wurtzite GaAs (P6₃mc); RPBE (remark: +0.97 eV on another face); ΔE_H (RPBE): 0.76 eV
(201̄) CuZnZrTe₃ surface (C2/m); RPBE; ΔE_H (RPBE): 0.00 eV; ΔE_CO* (RPBE): -0.76 eV; DFT-RPBE adsorption energy of atomic hydrogen minus that of CO: 0.76 eV
Ag3As2O7 (Pnma), (011) surface, slab: large; RPBE (remark: relaxed again to an a axis 21% longer than its try's); ΔE_H (RPBE): -1.41 eV
(112) YNiAl₅ surface (P4/mmm), slab: large; RPBE; ΔE_H (RPBE): -0.28 eV